Calculated properties

| crystal | space group | theory | result | experiment |
|---|---|---|---|---|
| Al₂Se₅ | I4/m | r2SCAN+rVV10 | E_hull 51 meV per atom; cohesive energy (E_coh) 3.66 eV per atom; volumetric mass density 4.38 g/cm³ | - |
| tetralithium orthosilicate (Li₄SiO₄) | Cmcm | r²SCAN | E_hull 0.0 meV per atom; cohesive energy (E_coh) 5.03 eV per atom; volumetric mass density 2.48 g/cm³ | Li4SiO4 (orthorhombic): density 2.33 g/cm³ |
| C₄H₅N₃S | P1̄ | r2SCAN+rVV10 | E_hull 209 meV per atom; cohesive energy (E_coh) 4.62 eV per atom; volumetric mass density 1.57 g/cm³ | - |
| RbNa₄Br₅ | C2/m | r2SCAN+rVV10 | E_hull 29 meV per atom; cohesive energy (E_coh) 3.09 eV per atom; volumetric mass density 3.37 g/cm³ | - |
| C₁₂H₁₄FeN₄O₆ | P1̄ | r2SCAN+rVV10 | E_hull 184 meV per atom; cohesive energy (E_coh) 4.92 eV per atom; volumetric mass density 1.79 g/cm³ | - |
| ScIrCl₆ | C2 | r2SCAN+rVV10 | E_hull 18 meV per atom; cohesive energy (E_coh) 4.08 eV per atom; volumetric mass density 4.01 g/cm³; formation energy with SOC -1.628 eV per atom | - |
| KTeF5 | Pbcm | r²SCAN | E_hull 0.0 meV per atom; cohesive energy (E_coh) 3.65 eV per atom; volumetric mass density 3.58 g/cm³; formation energy with SOC -2.565 eV per atom | density 3.547 g/cm³ (single crystal, 298 K, X-ray density) |
| LiScO2 | I41/amd | r²SCAN | E_hull 0.0 meV per atom; cohesive energy (E_coh) 6.07 eV per atom; volumetric mass density 3.44 g/cm³ | - |